{"formula": "ZrTi4In3", "sg": "P4/mmm", "xc": "r²SCAN", "unscreened Drude plasma energy [eV]": 2.22, "lowest bare plasma energy over all polarisations [eV]": 1.34, "energy of the lowest-lying plasmon [eV]": 14.20, "absorptance averaged over the solar spectrum in the opaque limit [%]": 43, "fraction of daylight transmitted by a 10-nm-thick film [%]": 26, "spectral width of the hyperbolic regime [eV]": 0.00}